r²SCAN+rVV10 run on C₅H₁₀ (P2₁/c) finished: elastic constant (C44) = 5.8 GPa, elastic constant (C55) = 7.1 GPa, elastic constant (C66) = 7.9 GPa, elastic constant (C15) = 0.6 GPa, elastic constant (C25) = -1.1 GPa, elastic constant (C35) = -0.8 GPa
DFT (r2SCAN) run on La3FeC4 (C2/m) finished: elastic constant (C46) = 14.6 GPa
r²SCAN+rVV10 run on C₂₈H₁₈Cl₆ (P1̄) finished: elastic constant (C45) = 1.8 GPa, elastic constant (C46) = -1.4 GPa, elastic constant (C56) = 2.1 GPa
DFT (r2SCAN) run on CrV₃Se₆ (P1̄) finished: elastic constant (C44) = 40.8 GPa, elastic constant (C55) = 40.7 GPa, elastic constant (C66) = 40.8 GPa, elastic constant (C14) = 1.5 GPa, elastic constant (C15) = 3.4 GPa, elastic constant (C16) = 3.6 GPa